Simulation summary

At the DFT (r2SCAN) level, BiRhIrO6 (P42nm) shows a Fermi-level DOS projected onto Bi 6s orbitals (per eV per Bi atom) of 0.17, a Fermi-level DOS projected onto Bi 6p orbitals (per eV per Bi atom) of 0.029, a Fermi-level DOS projected onto Rh 4d orbitals (per eV per Rh atom) of 0.78, a Fermi-level DOS projected onto Ir 5d orbitals (per eV per Ir atom) of 0.76 and a Fermi-level DOS projected onto O 2p orbitals (per eV per O atom) of 0.24.
According to learned potential, on a structure that it relaxed and DFT didn't, the (10-17) surface of ZrTa2Be2C4 (R-3m) (slab: large) has a CO adsorption energy E_ads by machine-learned force field (MLFF-optimised geometry, not re-optimised with DFT) of -0.66 eV.
According to DFT (r2SCAN), CuCrGeS₄ (#74) (600 K) has a percentage ratio of third-order to harmonic forces under classical thermal sampling of 24, a four-phonon percentage of the total scattering rate of heat-carrying phonons of 12 and a wave-like tunneling share of κL in percent of 7.
At the r²SCAN shifted to the HSE06 gap level, the gadolinium zirconium oxide Gd₄Zr₃O₁₂ (#2) shows a principal refractive index at 589 nm (axis inclined 41° to c) of 2.03, a refractive index for 589 nm light polarised at an angle of 41° to the a-axis of 2.06 and an index of refraction at 36° to the b-axis for a wavelength of 589 nm of 2.07.
According to DFT (r2SCAN), Y2Pd2Ge (C2/c) has a per-atom electron population of the occupied Ge(4p) states of 3.2 and a centroid of the occupied Ge 4p PDOS (EF = 0) of -2.77 eV.
At the r²SCAN+rVV10 with HSE06 band edges level, a carbon vacancy in C₂₂H₁₄ (#4) (Wyckoff position 2a at (0.4, 0.46, 0.58), chemical potentials set by the host's decomposition phases) shows a ΔEf(q = 0) with the Fermi energy at the VBM of -0.03 eV and a ΔEf(q = -1) with the Fermi energy at the VBM of 3.54 eV.
At the r²SCAN+rVV10 level, amorphous Sb36Se64 (remark: a learned potential made the glass; its conductivities tend to be high) shows a 300 K min. thermal conductivity (Cahill-Pohl) of 0.26 W/m·K, a high-temperature minimum thermal conductivity (Cahill model) of 0.26 W/m·K, a P-wave velocity VP of 2.20 km/s and a S-wave velocity of 1.18 km/s.
At the r²SCAN+rVV10 with HSE06 band edges level, an orthorhombic Ti₃B₄(001)/antifluorite sodium telluride (110) stack, lattice match 2 (remark: this method failed a lab check: a barrier's change between two metals on one substrate) shows a φBn of 0.0999 eV and a φBp of 2.62 eV.
At the r²SCAN+U level, the lithium manganese fluoride LiMn₂F₇ (#15) shows an enthalpy of formation of -2.86 eV per atom.
At the DFT (LDA) level, the magnesium lead tin sulfide MgPb₃Sn₂S₆ (#156) (at the lattice parameters of MgPb₃Sn₂Se₆) shows a calculated Eg^dir of 0.969 eV.
At the r²SCAN with spin–orbit coupling level, conduction-band electrons in chromium phosphide CrP₂ (#12) (remark: The undoped crystal's own electrons and holes change the coefficient by 10 μV/K or more up to 10²¹ per cm³ at 300 K, up to 10²¹ at 600 K and up to 10²¹ at 900 K, and the second set's often at heavier doping and lower temperature too. Those values, of which some even have their sign reversed, hang on the overlap, and on giving electrons and holes the same relaxation time. r2SCAN can close a real gap. HSE06 gives these bands no gap) shows a thermopower at 600 K for a doping level of 1e+18 cm⁻³ of 17 μV/K, a thermopower at 600 K for a doping level of 1e+19 cm⁻³ of 17 μV/K, a thermopower at 600 K for a doping level of 1e+20 cm⁻³ of 17 μV/K and a thermopower at 600 K for a doping level of 1e+21 cm⁻³ of 15 μV/K.
At the HSEsol level, the magnesium silver tin selenide MgAg₂SnSe₄ (#121) ((100) plane strained biaxially by +0.5%) shows a softest optical mode frequency at q = 0 (negative if unstable) of 38.05 cm^-1.
According to DFT (r2SCAN), the lanthanum magnesium gallium germanide LaMg₂GaGe (#107) has a plasma frequency of 3.72 eV, a root mean square (RMS) electron velocity on the Fermi surface of 5.70 ×10⁵ m/s, a ρλ of 22.1 ×10⁻¹⁶ Ω m², a smallest intraband plasma frequency of 3.28 eV, a max. plasma freq. of 4.48 eV and a figure of merit ρλ along the optimal transport axis of 15.2 ×10⁻¹⁶ Ω m².
At the DFT (r2SCAN) level, NaEuAsS₄ (#40) shows an incompressibility of 32 GPa.
At the DFT (r2SCAN) level, the yttrium zirconium nitride YZr₄N₄ (#87) shows a D_calc of 6.71 g/cm^3, an energy above the lowest-energy combination of other phases of 36 meV per atom, an atomization energy per atom of 6.84 eV per atom and a density of states at the Fermi level of 0.34 per eV per atom.
At the DFT (r2SCAN) level, the lanthanum magnesium germanide LaMg₃Ge₂ (#12) shows an unscreened Drude plasma energy of 2.85 eV, a lowest bare plasma energy over all polarisations of 2.41 eV, a lowest plasmon energy of 13.21 eV, a solar energy absorption of an opaque layer of 44 %, a T_vis of a 10 nm film of 22 % and a spectral extent of optical hyperbolicity of 0.00 eV.
At the rVV10 level, PdZrWSe6 (Cm) shows a density of electronic states g(E) within roughly 0.2 eV on either side of the Fermi level of 0.259 states/eV per atom, a G_VRH of 17.33 GPa, a Hill-averaged Young's modulus of 45.69 GPa and a polycrystalline Poisson's ratio ν (Hill average) of 0.319.
At the DFT (r2SCAN) level, Ta4Fe3 (P6/mmm) shows a Fermi-level DOS projected onto Ta 5d orbitals (per eV per Ta atom) of 0.67 and a Fermi-level DOS projected onto Fe 3d orbitals (per eV per Fe atom) of 0.57.
At the r²SCAN+rVV10 level, the barium zinc bismuth antimonide Ba₂ZnBiSb (#11) shows a Bi NQCC (absolute value) of 295 MHz, a highest nuclear quadrupole resonance frequency of bismuth of 45.3 MHz, an antimony electric field gradient (Vzz) of 22.4 ×10²¹ V/m², an asymmetry parameter of the electric field gradient at Sb of 0.42, a Sb NQCC (absolute value) of 295 MHz and a highest nuclear quadrupole resonance frequency of antimony of 85.6 MHz.
At the r²SCAN+U level, the manganese tantalum oxide Mn₂Ta₂O₇ (#12) shows a ΔE_hull of 65 meV per atom, a D_calc of 6.15 g/cm^3 and a DFT+SOC formation energy of -2.761 eV per atom.
At the DFT (r2SCAN) level, Li4NpO5 (I4/m) shows an average on-site IFC (Li) of 50 N/m, an average on-site IFC (Np) of 735 N/m and an average on-site IFC (O) of 167 N/m.
At the DFT (r2SCAN) level, MgCN₂ (#194) (300 K) shows a median speed of heat-carrying phonons of 4.5 km/s.
At the r²SCAN+rVV10 level, Fm-3m CoSi2(111) on P-3m1 HfS2(0001) (remark: this method failed a lab check: work of separation) shows an interface separation energy of 0.55 J/m².
At the DFT (r2SCAN) level, the platinum cadmium phosphide Pt₅CdP (#123) shows an atomic volume of 15.7 Å3/atom.